Calculations on tetragonal NiGaTe2 (I-42d, #122) with r2SCAN+rVV10 yield an energy of formation of -0.22 eV/atom.
Calculations on trigonal Y3As2Bi(10-10) surface (P-3m1, #164) (thickness t = 10.7 Å) with r2SCAN+SOC yield a calculated band gap of 0.00 eV.